Crystal  Symmetry  Theory  Isochoric heat capacity (50 K) [J/(mol K)]  Isochoric heat capacity (100 K) [J/(mol K)]  Isochoric heat capacity (200 K) [J/(mol K)]  Isochoric heat capacity (298 K) [J/(mol K)]  Isochoric heat capacity (600 K) [J/(mol K)]  Isochoric heat capacity (1000 K) [J/(mol K)]
Ba2HI2F  #115  r2SCAN+rVV10  67.2  100.8  120.6  130.2  142.8  147.0